Within rVV10, SnMoS4 in Cm is found to have a volume of the conventional unit cell (12 atoms) of 249.3 Å³ and a volume per atom of 20.78 Å³.
Within r²SCAN, CaMnSiO4F in P-1 is found to have a volume of the conventional unit cell (16 atoms) of 189.1 Å³.
La5Ag4Zn in P4/mmm was studied in r²SCAN, where its volume of the conventional unit cell (Z = 1) equals 274.7 Å³.
Within GGA-PBEsol, TeSe5 in P1 is found to have a volume of the conventional unit cell of 150.7 Å³ and a number of formula units Z of 1.
dicobalt boride in I4/mcm was studied in MACE-MPA-0 (machine-learned potential), where its volume of the conventional unit cell equals 103.5 Å³, its number of formula units Z equals 4 and its volume per atom equals 8.628 Å³.
cobalt diarsenide in P21/c was studied in GGA-PBEsol, where its volume of the conventional unit cell (12 atoms) equals 180.4 Å³.
BaIn2As2 in P63/mmc was studied in r2SCAN+rVV10, where its volume of the conventional unit cell equals 298.5 Å³ and its number of atoms in the cell equals 10.
Within BEEF-vdW, Re2MoS5Te in Cm is found to have a volume of the conventional unit cell (Z = 2) of 371.6 Å³ and a volume per atom of 20.65 Å³.
LaGaAl3 in I4mm was studied in PBEsol+D3(BJ), where its volume of the conventional unit cell (10 atoms) equals 196.6 Å³.
Within r²SCAN, K2ZnPd2O6 in C2/m is found to have a volume of the conventional unit cell of 298.8 Å³, a number of atoms in the cell of 22 and a volume per atom of 13.58 Å³.
Within PET-OMat-S (machine-learned potential), W3Ni in Pm-3n is found to have a volume of the conventional unit cell (Z = 2) of 119.4 Å³ and a volume per atom of 14.93 Å³.
vanadium diantimonide in I4/mcm was studied in GGA-PBEsol, where its volume of the conventional unit cell (Z = 4) equals 234.0 Å³.
In3BN2P2 in P-4m2 was studied in HSE, where its volume of the conventional unit cell (Z = 1) equals 133.0 Å³.
YSc2Ti3B12 in P6/mmm was studied in r²SCAN, where its volume of the conventional unit cell (18 atoms) equals 171.7 Å³.
BaMgC2O6 in R-3 was studied in r²SCAN, where its volume of the conventional unit cell (hexagonal axes, 30 atoms) equals 365.4 Å³ and its volume per atom equals 12.18 Å³.
Sr2TiZrO6 in P4/mmm was studied in GGA-PBE, where its volume of the conventional unit cell (10 atoms) equals 134.6 Å³.
Within r2SCAN+D3(BJ), ScSnTe3 in P-31m is found to have a volume of the conventional unit cell (Z = 2) of 333.8 Å³.
Within r²SCAN, LaGa6Al in P4/mmm is found to have a volume of the conventional unit cell of 159.5 Å³ and a number of atoms in the cell of 8.
Within SevenNet-0 (machine-learned potential), Sc2CO in P-6m2 is found to have a volume of the conventional unit cell (4 atoms) of 58.04 Å³ and a volume per atom of 14.51 Å³.
Cu3ZnScTe4 in P-43m was studied in r²SCAN, where its volume of the conventional unit cell (9 atoms) equals 229.3 Å³.
Mg3ZnO4 in R-3m was studied in GGA-PBEsol, where its volume of the conventional unit cell (hexagonal axes) equals 226.6 Å³, its number of atoms in the cell equals 24 and its volume per atom equals 9.443 Å³.
Within DFT-LDA, metallic rhodium is found to have a volume of the conventional unit cell of 53.12 Å³ and a number of atoms in the cell of 4.
Within r2SCAN+rVV10, K2VSbS5 in P21/m is found to have a volume of the conventional unit cell of 496.1 Å³ and a number of formula units Z of 2.
Within GFN1-xTB (tight binding), CoNb3S6 in P6322 is found to have a volume of the conventional unit cell of 305.2 Å³, a number of atoms in the cell of 20 and a volume per atom of 15.26 Å³.
Within r²SCAN, FeIr2 in Cm is found to have a volume of the conventional unit cell (12 atoms) of 163.7 Å³ and a volume per atom of 13.64 Å³.
Within GGA-PBEsol, Cs2AuInI6 in P4/mmm is found to have a volume of the conventional unit cell (Z = 1) of 398.6 Å³.
Hf5AlSn3 in P63/mcm was studied in r²SCAN, where its volume of the conventional unit cell equals 373.7 Å³, its number of atoms in the cell equals 18 and its volume per atom equals 20.76 Å³.
ZrMn5Ga7 in Imm2 was studied in r²SCAN, where its volume of the conventional unit cell equals 390.5 Å³ and its number of formula units Z equals 2.
Rb2PtH4 in I4/mmm was studied in r²SCAN, where its volume of the conventional unit cell (14 atoms) equals 292.5 Å³.
Within r²SCAN, LaNi12B6 in Cmc21 is found to have a volume of the conventional unit cell of 772.2 Å³, a number of atoms in the cell of 76 and a volume per atom of 10.16 Å³.
Within r²SCAN, WNiB2 in Pnma is found to have a volume of the conventional unit cell of 145.3 Å³ and a number of atoms in the cell of 16.
ScRuGa in Imma was studied in GGA-PBEsol, where its volume of the conventional unit cell equals 192.7 Å³ and its number of atoms in the cell equals 12.